Calculated properties

Q: What does r2SCAN+rVV10+SOC give for WCr10 in C2/m, #12?
A: The D(E) averaged from about 0.4 eV below to about 0.4 eV above EF is 0.657 states/eV per atom.

Task: estimate the r2SCAN+DMFT at 600 K, paramagnetic result for Sr2FeGaAsO3 in P4/nmm (double counting: following, bands: r2scan, kelvin: 600).
Answer: paramagnetic DMFT band gap 0.0 eV, long-lived local magnetic moment (DMFT) 2.23 μB and equal-time local moment from DMFT 2.68 μB

Q: What does r2SCAN give for Tm(SO4)(OH) in P21/c, #14 (at 600 K)?
A: The frequency ω at which the normalized cumulative κL of 100 nm grains reaches 50% is 49 1/cm and the frequency ω at which the normalized cumulative κL of 100 nm grains reaches 90% is 209 1/cm.

Task: estimate the r2SCAN+rVV10 result for ScAlP in Immm, #71.
Answer: net spin moment 0.0 μB per atom

Task: estimate the PBEsol result for Nb4WSi3 (101) in I4/mcm, #140 (6.7 Å film).
Answer: calculated energy band gap 0.0 eV

Task: estimate the r2SCAN result for Zr8C4O in P-4m2, #115.
Answer: mean ε2 over 800–2500 nm (interband only, no Drude term) 28

Q: What does r2SCAN+rVV10 with HSE06 band edges give for Fm-3m Pt(111) on R-3 SbI3(0001) (remark: this method failed a lab check: a barrier's change between two metals on one substrate)?
A: The barrier height ΦBn is 0.62 eV and the barrier height ΦBp is 1.57 eV.

Task: estimate the r2SCAN+U, with HSE06's ε∞ result for Ag2NiMnO4 in P2/c, #13.
Answer: highest Γ-point phonon frequency including LO–TO splitting 685 1/cm and largest principal refractive index 2.70

Task: estimate the r2SCAN result for pyrochlore indium germanate.
Answer: band-gap shift per unit pressure 44.6 meV/GPa, calculated volume deformation potential of the band gap aV -10.2 eV, calculated hydrostatic deformation potential of the lowest direct gap (dE/d ln V) -9.55 eV and bulk modulus under hydrostatic loading 229 GPa

Task: estimate the HSE06 result for α-polonium (remark: doubtful: the k-mesh, or the interpolation on it, may be too coarse).
Answer: Voigt–Reuss–Hill shear modulus 8.38 GPa, polycrystalline Young's modulus (Hill) 23.89 GPa, c11 90.65 GPa and c12 34.30 GPa

Task: estimate the r2SCAN with spin–orbit coupling result for p-type carriers in SrGe3S4 in Pm, #6 (remark: The undoped crystal's own electrons and holes change the coefficient by 10 μV/K or more up to 10¹⁸ per cm³ at 900 K, and the second set's often at heavier doping and lower temperature too. Those values hang on the gap, and on giving electrons and holes the same relaxation time. r2SCAN usually makes a gap too narrow. HSE06 gives these bands a gap of 1.19 eV).
Answer: S at carrier concentration 1e+18 cm⁻³ and T = 900 K 409 μV K⁻¹, S at carrier concentration 1e+19 cm⁻³ and T = 900 K 475 μV K⁻¹, S at carrier concentration 1e+20 cm⁻³ and T = 900 K 282 μV K⁻¹ and S at carrier concentration 1e+21 cm⁻³ and T = 900 K 104 μV K⁻¹

Task: estimate the HSE06 result for Na2CeInTe4 in P2/m, #10.
Answer: calculated energy band gap 0.5 eV